DFT results

Ba2Pb2Cu2TaO8Cl in P4/mmm was studied in r2SCAN, where its mean atomic volume equals 15 A^3/atom.

Mg3RhIr2Ga3 in P-62m was studied in r2SCAN, where its intraband plasma frequency equals 5.49 eV, its rms electron group velocity at E_F equals 7.09 ×10⁵ m/s, its ρλ equals 12.2 ×10⁻¹⁶ Ω m², its lowest plasma frequency ω_p equals 3.78 eV, its maximum plasma frequency equals 6.17 eV and its electrical resistivity times electron mean free path (ρ·λ) for transport along the best axis equals 10.1 ×10⁻¹⁶ Ω m².

Within r2SCAN, CsK2IrO4 in I4/mmm is found to have a formation enthalpy of -1.3 eV per atom.

Within r2SCAN, Sr2ZnGa3Ge4 in P-4m2 is found to have an absorptive part of the interband relative permittivity at 0.5 eV of 38, an absorptive part of the interband relative permittivity at 0.75 eV of 22, an absorptive part of the interband relative permittivity at 1 eV of 20, an absorptive part of the interband relative permittivity at 1.25 eV of 16, an absorptive part of the interband relative permittivity at 1.5 eV of 16 and an absorptive part of the interband relative permittivity at 2 eV of 20.

MgHg6Se5Te2 in R3m was studied in PET-OMat-S (machine-learned potential), where its mean atomic volume equals 32 A^3/atom.

Within r2SCAN, Y substituting for Hf (site 1 of 2) in BaSr2Hf3O9 in P4/mmm (1 in 6) is found to have a theoretical largest energy gap near the Fermi level of 4.254 eV and a theoretical occupied-unoccupied gap of 0.000 eV.

Within r²SCAN with HSE06 band edges, a tin-on-calcium antisite (SnCa) in ilmenite-type CaSnO3 (in the growth regime where the defect forms most readily) (remark: further charges may be stable) is found to have a formation energy with the Fermi level at midgap of -0.67 eV.

Within GW (G0W0@r²SCAN), MgV4O8 in C2 is found to have a quasiparticle renormalization factor Z at the VBM of 0.60 and a Z_CBM of 0.62.

Al4GeO8 in C2/m (uniaxial strain ε = +2% along [100]) was studied in MACE-MPA-0 (machine-learned potential), where its total energy per atom referenced to zero strain equals 1.864 meV atom⁻¹ and its uniaxial stress (+ tensile, − compressive) equals 3.001 GPa.

CuMg31O32 in Pm-3m was studied in r2SCAN (remark: has imaginary modes; without LO-TO splitting), where its highest-frequency Γ mode without LO–TO splitting equals 632 cm^-1.

Within r2SCAN, F interstitial at the NiSi(001)/Si(001) interface (1.12×10¹⁴ atoms/cm²) (remark: another sort of site lies lower; a nearly equal site gives another shift; the contact is strongly strained; an idealized interface; this method failed its lab check) is found to have an interface segregation energy E_seg with respect to bulk Si of -2.06 eV, an E_seg (relative to bulk NiSi) of -3.46 eV and a solute partitioning energy from silicon into NiSi of 1.40 eV.

Ba4FePu3O12 in P-1 was studied in r²SCAN+U shifted to the HSE06 gap, where its refractive index at 589 nm for light polarized at 53° to b equals 2.19, its real part of the refractive index at 589 nm with the electric field 54° off the a axis equals 2.36 and its 589 nm refractive index for polarization 53° off the c-axis equals 2.38.

Within r²SCAN with the coupling to phonons, YCoAl2 in Cmcm is found to have a γ (r2SCAN, with SOC correction if any) of 10.23 mJ/(mol K²).

Within r2SCAN, Lu5Os2O12 in C2/m is found to have a conduction-band effective mass of 9.10 m0.

a Tb2Ni2Sn(110) slab in P4/mbm (Tb-terminated, with 2 Sn beneath and, on the other side, Ni-terminated, with Tb2Ni2 beneath) was studied in r2SCAN, where its mean surface excess energy per unit area equals 1.33 J m⁻² and its mean tensile surface stress averaged over in-plane directions equals 0.8 N/m.

Within r²SCAN+rVV10, SrTiSb2 in R-3m is found to have a second-order elastic constant C11 of 94.3 GPa, a second-order elastic constant C12 of 29.4 GPa, a second-order elastic constant C13 of 45.4 GPa, a second-order elastic constant C33 of 92.6 GPa, a second-order elastic constant C44 of 47.5 GPa and a second-order elastic constant C14 of 22.3 GPa.